WBO4 (I41/amd), temperature: 300, grain: 20 by Boltzmann equation in r²SCAN+U → mean width of the phonons, as a share of their frequency, at 300 K by the Boltzmann equation in r2SCAN+U 0.64 %, share of the lattice thermal conductivity that is tunnelling between modes at 300 K by the Boltzmann equation in r2SCAN+U 0.73 %